Simulation summary

r2SCAN+rVV10 gives C8H8ClN3O5Ru (P-1) a N 2p PDOS per atom integrated over occupied states of 3.5, a band center ε_2p − E_VBM of occupied N states of -5.80 eV, a H 1s PDOS per atom integrated over occupied states of 0.6, a band center ε_1s − E_VBM of occupied H states of -6.58 eV, a Cl 3p PDOS per atom integrated over occupied states of 5.6 and a band center ε_3p − E_VBM of occupied Cl states of -1.74 eV.
r2SCAN+U gives rubidium magnesium manganese oxide (RbMg4Mn6O15) (Im-3m) a N(E_F) of 0.045 per eV per atom.
MACE-MPA-0 (machine-learned potential) gives Cd2SnPbP3Sb (P1) an E_form of 0.02 eV atom⁻¹.
r2SCAN+rVV10 gives cadmium aluminum chloride (CdAlCl4) (P-1) a cadmium phonon band centre of 82 cm-1, an aluminum phonon band centre of 363 cm-1 and a chlorine phonon band centre of 172 cm-1.
r2SCAN+U gives thallium vanadium fluoride (Tl4VF7) (C2/m) a second-order elastic constant C11 of 33.5 GPa, a second-order elastic constant C12 of 20.5 GPa, a second-order elastic constant C13 of 19.2 GPa, a second-order elastic constant C22 of 82.6 GPa, a second-order elastic constant C23 of 19.2 GPa and a second-order elastic constant C33 of 33.6 GPa.
r2SCAN+rVV10 gives Y3As2Te (P-3m1) an yttrium 4d density of states at the Fermi energy per eV per yttrium atom of 0.38, an arsenic 4s density of states at the Fermi energy per eV per arsenic atom of 0.001, an arsenic 4p density of states at the Fermi energy per eV per arsenic atom of 0.044, a tellurium 5s density of states at the Fermi energy per eV per tellurium atom of 0.003 and a tellurium 5p density of states at the Fermi energy per eV per tellurium atom of 0.051.
HISS gives MgScAgNi intermetallic (F-43m) a lowest zone-centre optic mode frequency (negative when imaginary) of 84.01 cm-1.
r²SCAN gives RhPtZn6 intermetallic (Pmm2) a mean atomic volume of 13.8 Å3/atom.